Compound & Symmetry & Method & Remark & Pugh ratio (K/G) & Longitudinal sound velocity [km s⁻¹] & Transverse wave speed c_T [km s⁻¹] & v_m [km s⁻¹] & Characteristic Debye temperature Θ [K] & Amorphous limit of the lattice thermal conductivity [W/m-K] \\
\hline
Cu2AgIn & Imm2, no. 44 & r2SCAN & metallic, and in good metals electrons carry most of the heat & 4.18 & 3.97 & 1.69 & 1.91 & 229 & 0.66 \\
MoPd6Pt2 & C2/m & r2SCAN & metallic, and in good metals electrons carry most of the heat & 2.72 & 4.84 & 2.41 & 2.70 & 326 & 0.89 \\
Mn2Pt4Cu3 & C2/m, no. 12 & r2SCAN & metallic, and in good metals electrons carry most of the heat & 2.66 & 4.44 & 2.22 & 2.49 & 309 & 0.86 \\
Ti8Au2C3N3 & P-3m1 & r2SCAN & metallic, and in good metals electrons carry most of the heat & 1.83 & 7.02 & 3.95 & 4.40 & 577 & 1.6 \\
TiIr4Zn2In & P4/mmm, no. 123 & r2SCAN & metallic, and in good metals electrons carry most of the heat & 2.34 & 4.88 & 2.55 & 2.85 & 347 & 0.93 \\
La3Zn2Ge2 & Immm & r2SCAN & metallic, and in good metals electrons carry most of the heat & 1.58 & 4.31 & 2.52 & 2.80 & 283 & 0.60 \\
half-Heusler GdNiSb & - & r2SCAN & - & 1.67 & 4.45 & 2.57 & 2.85 & 305 & 0.69 \\
TlSmSe2 & R-3m, no. 166 & r2SCAN+rVV10 & - & 1.73 & 3.30 & 1.89 & 2.10 & 202 & 0.41 \\